DFT results

Compound, Space group, System, Method, Remark, Result
Sr2Mg5Ga3, No. 38, -, BEEF-vdW, -, ΔHf -0.2 eV per atom
SrBiPtO6, No. 149, -, r²SCAN, -, spectral position of the reflectivity minimum 420 nm; reflectivity at the dip wavelength 13 %
Ba2LaSbO6, No. 148, "F on the O site, in the growth that favours it most", r2SCAN with HSE06 band edges, -, defect formation energy at the valence band maximum (q = +1) -2.17 eV; defect formation energy at the valence band maximum (q = 0) 2.40 eV; defect formation energy at the valence band maximum (q = -1) 6.03 eV
RbZnScTe3, No. 63, -, r2SCAN+rVV10, -, average Rb Bader charge 0.80 e; average Zn Bader charge 0.52 e; average Sc Bader charge 1.72 e; average Te Bader charge -1.01 e
Pt7Ag, Fm-3m, "neutral Ag vacancy, 32-atom cell", HSE12s, -, density of electronic states g(E) within roughly 0.4 eV on either side of the Fermi level 0.916 states/eV per atom
HfSi2O6, C2/c, -, HSE, -, computed band gap 7.5 eV
BaIn, No. 63, "(001) slab, BaIn termination above BaIn", r²SCAN, -, mean in-plane tensile surface stress 1.0 N/m
ScZrBi, No. 129, -, HSEsol, without LO-TO splitting, highest phonon wavenumber at q = 0 (without LO–TO splitting) 248 cm-1